First-principles data

With r2SCAN+U, we obtain for the (100) surface plane of monoclinic Ca2Ni3O8 in C2/m, no. 12 (terminated by Ca over 4 O) a surface energy of 1.15 J/m2.
Calculations on the (001) surface plane of orthorhombic SmDyAl2O6 in Pmn2_1, no. 31 with r2SCAN yield a surface energy of 1.85 J/m2.
Calculations on the (100) surface plane of monoclinic Pb2CdTeO6 in C2/c, no. 15 with r2SCAN+rVV10 yield a surface energy of 0.88 J/m2.
Calculations on the (10-11) surface of TaBeB in P-6m2 with r2SCAN yield a surface energy of 3.49 J/m2.